Simulation summary

DFT-r2SCAN predicts that BaCuAl2 (Cmcm) has a mean Bader basin volume (Ba) of 29.4 Å³, a mean Bader basin volume (Cu) of 26.2 Å³ and a mean Bader basin volume (Al) of 19.8 Å³.
r2SCAN+rVV10 gives triclinic C15H13Cl2NO2 (P-1, triclinic) a mean Bader basin volume (C) of 9.7 Å³, a mean Bader basin volume (H) of 6.1 Å³, a mean Bader basin volume (O) of 16.1 Å³, a mean Bader basin volume (N) of 12.7 Å³ and a mean Bader basin volume (Cl) of 28.6 Å³.